Simulation summary

Within DFT (r2SCAN), ScTiCoRu in F-43m (remark: metallic, and in good metals electrons carry most of the heat) is found to have a bulk over shear modulus of 2.07, a longitudinal sound speed of 6.05 km/s, a transverse sound speed of 3.28 km/s, a mean sound speed of 3.66 km/s, a Debye temperature of 444 K and a minimum lattice thermal conductivity of 1.2 W/(m K). Hf2N2Se in Immm was studied in DFT (r2SCAN), where its bulk over shear modulus equals 2.05, its longitudinal sound speed equals 5.03 km/s, its transverse sound speed equals 2.74 km/s, its mean sound speed equals 3.05 km/s, its Debye temperature equals 350 K and its minimum lattice thermal conductivity equals 0.87 W/(m K). Within r2SCAN+rVV10, WMo₃Te₂Se₂S₄ in P3m1 (remark: metallic, and in good metals electrons carry most of the heat) is found to have a bulk over shear modulus of 1.49, a longitudinal sound speed of 3.82 km/s, a transverse sound speed of 2.28 km/s, a mean sound speed of 2.52 km/s, a Debye temperature of 275 K and a minimum lattice thermal conductivity of 0.62 W/(m K). NiRuIn₂ in P4/mmm was studied in DFT (r2SCAN) (remark: metallic, and in good metals electrons carry most of the heat), where its bulk over shear modulus equals 2.51, its longitudinal sound speed equals 4.90 km/s, its transverse sound speed equals 2.50 km/s, its mean sound speed equals 2.80 km/s, its Debye temperature equals 332 K and its minimum lattice thermal conductivity equals 0.87 W/(m K). Na₃Cu₂SbO₆ in C2/m was studied in DFT (r2SCAN), where its bulk over shear modulus equals 1.62, its longitudinal sound speed equals 5.88 km/s, its transverse sound speed equals 3.42 km/s, its mean sound speed equals 3.79 km/s, its Debye temperature equals 504 K and its minimum lattice thermal conductivity equals 1.4 W/(m K). Cs₃PuO₄(OH)₂·H₂O in P2₁/c was studied in DFT (r2SCAN), where its bulk over shear modulus equals 2.79, its longitudinal sound speed equals 2.72 km/s, its transverse sound speed equals 1.34 km/s, its mean sound speed equals 1.50 km/s, its Debye temperature equals 176 K and its minimum lattice thermal conductivity equals 0.46 W/(m K). TiRu6Al5 in Cmmm was studied in DFT (r2SCAN) (remark: metallic, and in good metals electrons carry most of the heat), where its bulk over shear modulus equals 1.96, its longitudinal sound speed equals 6.79 km/s, its transverse sound speed equals 3.74 km/s, its mean sound speed equals 4.17 km/s, its Debye temperature equals 522 K and its minimum lattice thermal conductivity equals 1.4 W/(m K). Within DFT (r2SCAN), TiVGeC in P-6m2 (remark: metallic, and in good metals electrons carry most of the heat) is found to have a bulk over shear modulus of 1.62, a longitudinal sound speed of 7.25 km/s, a transverse sound speed of 4.22 km/s, a mean sound speed of 4.68 km/s, a Debye temperature of 601 K and a minimum lattice thermal conductivity of 1.6 W/(m K). CaYIn₂ in P4/mmm was studied in DFT (r2SCAN) (remark: metallic, and in good metals electrons carry most of the heat), where its bulk over shear modulus equals 1.89, its longitudinal sound speed equals 3.89 km/s, its transverse sound speed equals 2.17 km/s, its mean sound speed equals 2.41 km/s, its Debye temperature equals 238 K and its minimum lattice thermal conductivity equals 0.50 W/(m K). Within DFT (r2SCAN), CaMgPd₅P₂ in P4/mmm (remark: metallic, and in good metals electrons carry most of the heat) is found to have a bulk over shear modulus of 2.34, a longitudinal sound speed of 5.27 km/s, a transverse sound speed of 2.75 km/s, a mean sound speed of 3.08 km/s, a Debye temperature of 365 K and a minimum lattice thermal conductivity of 0.95 W/(m K). C₆H₆Li₂O₆ in C2/m was studied in r2SCAN+rVV10, where its bulk over shear modulus equals 2.26, its longitudinal sound speed equals 5.94 km/s, its transverse sound speed equals 3.14 km/s, its mean sound speed equals 3.51 km/s, its Debye temperature equals 507 K and its minimum lattice thermal conductivity equals 1.6 W/(m K). Within DFT (r2SCAN), YRh₅As₂ in Immm (remark: metallic, and in good metals electrons carry most of the heat) is found to have a bulk over shear modulus of 2.50, a longitudinal sound speed of 5.44 km/s, a transverse sound speed of 2.78 km/s, a mean sound speed of 3.11 km/s, a Debye temperature of 366 K and a minimum lattice thermal conductivity of 0.96 W/(m K). Within DFT (r2SCAN), Y₂CuGa₂Ge in P-6m2 (remark: metallic, and in good metals electrons carry most of the heat) is found to have a bulk over shear modulus of 1.53, a longitudinal sound speed of 5.13 km/s, a transverse sound speed of 3.03 km/s, a mean sound speed of 3.36 km/s, a Debye temperature of 367 K and a minimum lattice thermal conductivity of 0.84 W/(m K). Within DFT (r2SCAN), Ag₂Au₆In in C2/m (remark: metallic, and in good metals electrons carry most of the heat) is found to have a bulk over shear modulus of 5.59, a longitudinal sound speed of 3.20 km/s, a transverse sound speed of 1.22 km/s, a mean sound speed of 1.38 km/s, a Debye temperature of 157 K and a minimum lattice thermal conductivity of 0.46 W/(m K). Within DFT (r2SCAN), Ca₂Ag₂Ge in C2/c (remark: metallic, and in good metals electrons carry most of the heat) is found to have a bulk over shear modulus of 2.81, a longitudinal sound speed of 3.89 km/s, a transverse sound speed of 1.91 km/s, a mean sound speed of 2.15 km/s, a Debye temperature of 225 K and a minimum lattice thermal conductivity of 0.53 W/(m K). Within DFT (r2SCAN), Ti₄ZnSnN₂ in P-6m2 (remark: metallic, and in good metals electrons carry most of the heat) is found to have a bulk over shear modulus of 1.61, a longitudinal sound speed of 6.75 km/s, a transverse sound speed of 3.93 km/s, a mean sound speed of 4.36 km/s, a Debye temperature of 544 K and a minimum lattice thermal conductivity of 1.4 W/(m K). PdCu₄Au₅ in P4/mmm was studied in DFT (r2SCAN) (remark: metallic, and in good metals electrons carry most of the heat), where its bulk over shear modulus equals 5.32, its longitudinal sound speed equals 3.65 km/s, its transverse sound speed equals 1.41 km/s, its mean sound speed equals 1.60 km/s, its Debye temperature equals 194 K and its minimum lattice thermal conductivity equals 0.60 W/(m K). HfTiAs₂ in P-3m1 was studied in DFT (r2SCAN), where its bulk over shear modulus equals 1.69, its longitudinal sound speed equals 5.23 km/s, its transverse sound speed equals 3.01 km/s, its mean sound speed equals 3.34 km/s, its Debye temperature equals 376 K and its minimum lattice thermal conductivity equals 0.89 W/(m K). Within DFT (r2SCAN), CuScSe₂ in C2/m is found to have a bulk over shear modulus of 1.82, a longitudinal sound speed of 4.48 km/s, a transverse sound speed of 2.52 km/s, a mean sound speed of 2.81 km/s, a Debye temperature of 304 K and a minimum lattice thermal conductivity of 0.70 W/(m K). Within DFT (r2SCAN), La₄Ir₃ in C2/m (remark: metallic, and in good metals electrons carry most of the heat) is found to have a bulk over shear modulus of 3.23, a longitudinal sound speed of 3.09 km/s, a transverse sound speed of 1.45 km/s, a mean sound speed of 1.63 km/s, a Debye temperature of 158 K and a minimum lattice thermal conductivity of 0.35 W/(m K). Mg₆PdAu₂ in P-3m1 was studied in DFT (r2SCAN) (remark: metallic, and in good metals electrons carry most of the heat), where its bulk over shear modulus equals 2.67, its longitudinal sound speed equals 3.92 km/s, its transverse sound speed equals 1.96 km/s, its mean sound speed equals 2.19 km/s, its Debye temperature equals 248 K and its minimum lattice thermal conductivity equals 0.63 W/(m K). In experiments on CsF (Fm-3m), the Debye temperature is 245 K. Within DFT (r2SCAN), B1 cesium fluoride is found to have a bulk over shear modulus of 2.43, a longitudinal sound speed of 2.94 km/s, a transverse sound speed of 1.52 km/s, a mean sound speed of 1.70 km/s, a Debye temperature of 168 K and a minimum lattice thermal conductivity of 0.37 W/(m K). Sr₅ZnIn₄ in P4/mmm was studied in DFT (r2SCAN) (remark: metallic, and in good metals electrons carry most of the heat), where its bulk over shear modulus equals 1.58, its longitudinal sound speed equals 3.37 km/s, its transverse sound speed equals 1.98 km/s, its mean sound speed equals 2.19 km/s, its Debye temperature equals 204 K and its minimum lattice thermal conductivity equals 0.40 W/(m K). Within r2SCAN+U, vanadium(III) sulphate in C2/c is found to have a bulk over shear modulus of 1.73, a longitudinal sound speed of 6.52 km/s, a transverse sound speed of 3.72 km/s, a mean sound speed of 4.14 km/s, a Debye temperature of 542 K and a minimum lattice thermal conductivity of 1.5 W/(m K).